First-principles data

DFT (r2SCAN) gives Sc2IrPt (space group P4/mmm) a 3d orbital population per Sc atom (occupied states) of 1.8, a band center ε_3d − E_F of occupied Sc states of -3.14 eV, a 5d orbital population per Ir atom (occupied states) of 8.1, a band center ε_5d − E_F of occupied Ir states of -3.00 eV, a 5d orbital population per Pt atom (occupied states) of 9.0 and a band center ε_5d − E_F of occupied Pt states of -3.99 eV.
r²SCAN+rVV10 predicts that C7H6CuN4 (space group Cmcm, orthorhombic) has a calculated bandgap in the monolayer limit of 1.76 eV and a calculated monolayer direct band gap of 1.77 eV.